compound & space group & method & result \\
\hline
BaSr3Zn & C2/m & r2SCAN & resistivity times mean free path along worst axis 87.9 ×10⁻¹⁶ Ω m²; spin polarisation of current -57 % \\
Ca5AgIn4 & P4/mmm & r2SCAN & resistivity times mean free path along worst axis 18.3 ×10⁻¹⁶ Ω m² \\